First-principles data

Nb on Zr's site in amorphous ZrSiO4 was studied in DFT-HSE06 (remark: this method missed its lab check; a learned potential made the glass; only 2 of 6 sites gave a value), where its σ of the vertical level E − E_V over sites, q = 0 → -1 equals 0.23 eV.

Within DFT-HSE06, Ag at an interstitial site in a-SnO2 (remark: this method missed its lab check; a learned potential made the glass; often inside a band) is found to have a σ of the vertical level E − E_V over sites, q = +2 → +1 of 0.32 eV.

Within DFT-HSE06, a Ti interstitial in a-TiO2 (remark: this method missed its lab check; a learned potential made the glass; only 3 of 6 sites gave a value) is found to have a σ of the vertical level E − E_V over sites, q = +2 → +3 of 0.10 eV.

Within DFT-HSE06, Ti on Si's site in amorphous Si2N2O (remark: this method missed its lab check in oxides; a learned potential made the glass; only 2 of 6 sites gave a value) is found to have a σ of the vertical level E − E_V over sites, q = -1 → -2 of 0.02 eV.

Within DFT-HSE06, a Pt substitutional on Al in a-Zr2Al2O7 (remark: this method missed its lab check; a learned potential made the glass; only 2 of 6 sites gave a value) is found to have a σ of the vertical level E − E_V over sites, q = -1 → -2 of 0.05 eV.